Computed values

formula, symmetry, functional, net moment per formula unit [μB]
VTcCl6, No. 5, HSE06+D3, 0.00